Simulation summary

According to PET-OMat-S (machine-learned potential), YZrP2 in R-3m, no. 166 has a GH of 64.22 GPa, a Young's modulus (Voigt–Reuss–Hill average) of 159.8 GPa, a C11 of 185.7 GPa, a C12 of 51.45 GPa, a C13 of 74.37 GPa and a C33 of 163.8 GPa.
According to r²SCAN+rVV10, C6H8Cu2Mo3N6O10 in P-1, no. 2 has a distance to the convex hull of 174 meV/atom, a crystal binding energy relative to isolated atoms of 5.02 eV per atom and a mass density of 3.17 g/cm^3.
At the DFT-r2SCAN level, Pd2PbBi in Cmc21, no. 36 shows a DOS at the Fermi level of 0.36 per eV per atom.
According to r²SCAN+rVV10, monoclinic Cu6Sn5 (100) covered by cubic Na (110), lattice match 2 has a work of interfacial separation of 1.16 J m-2, a shortest nearest-neighbour distance across the interface of 2.84 Å and a CPD of -1.69 eV.